First-principles data

PBEsol predicts that Sr2Si2S5O (I4/mmm) has a cell volume of 359.7 Å³ and a number of atoms in the cell of 20.
PET-OMat-S (machine-learned potential) gives Ti2NbVSi4 (Pmm2) a cell volume of 118.5 Å³ and a number of formula units Z of 1.
r2SCAN+U gives post-perovskite Fe2O3 (Cmcm) a cell volume (20 atoms) of 191.0 Å³.
r2SCAN+D3(BJ) predicts that RbCs2Bi (Fm-3m) has a cell volume of 785.2 Å³ and a number of formula units Z of 4.
PBEsol gives SrCaMoO5 (P1) a cell volume (Z = 1) of 127.2 Å³.
PBEsol predicts that InAgO (P4/mmm) has a cell volume (Z = 1) of 50.99 Å³.
r²SCAN predicts that Be2B2PN5 (C2) has a cell volume of 139.0 Å³ and a number of formula units Z of 2.
PBEsol gives Mo2BC (Cmcm) a cell volume of 162.7 Å³ and a number of formula units Z of 4.
PBE predicts that ScS2 (Immm) has a cell volume of 234.2 Å³, a number of formula units Z of 4 and a volume per atom of 19.52 Å³.
r2SCAN+rVV10 predicts that Bi4SnTe7 (P-3m1) has a cell volume of 413.4 Å³, a number of atoms in the cell of 12 and a volume per atom of 34.45 Å³.
r2SCAN+D3(BJ) gives In3Ga2AlSb6 (Cm) a cell volume (Z = 2) of 756.4 Å³.
LDA gives rock-salt LaSb (Fm-3m) a cell volume of 263.8 Å³ and a number of formula units Z of 4.
PBEsol gives PtAl5 (P4/mmm) a cell volume (Z = 1) of 93.87 Å³ and a volume per atom of 15.65 Å³.
r²SCAN predicts that ZrRuPdSi2 (I-4m2) has a cell volume of 154.8 Å³ and a number of formula units Z of 2.
r²SCAN predicts that CsCuC2 (P4/mmm) has a cell volume (Z = 1) of 112.9 Å³.
HSE06 predicts that Ba2ZnCd (Fm-3m) has a cell volume of 596.4 Å³ and a number of formula units Z of 4.
r2SCAN+U+rVV10 gives MnBr2 (P42/nmc) a cell volume of 183.8 Å³, a number of formula units Z of 2 and a volume per atom of 30.63 Å³.
r2SCAN+U gives MgTaMoO6 (P42nm) a cell volume (Z = 2) of 201.8 Å³.
SCAN+rVV10 gives InAsO4 (I41/a) a cell volume (Z = 4) of 259.7 Å³.
r²SCAN gives Sc4Fe2AlSi3 (Cm) a cell volume (20 atoms) of 339.4 Å³.
SevenNet-l3i5+D3(BJ) (machine-learned potential) gives ZnPbTe2 (P-4m2) a cell volume (4 atoms) of 145.2 Å³ and a volume per atom of 36.31 Å³.
PBEsol+SOC gives SrPo (Fm-3m) a cell volume of 311.3 Å³, a number of atoms in the cell of 8 and a volume per atom of 38.91 Å³.
r2SCAN+rVV10 gives Cs2NaTlAs2 (Ibam) a cell volume (Z = 4) of 804.5 Å³ and a volume per atom of 33.52 Å³.
LDA predicts that HfZrSSe3 (Pm) has a cell volume of 136.8 Å³, a number of formula units Z of 1 and a volume per atom of 22.80 Å³.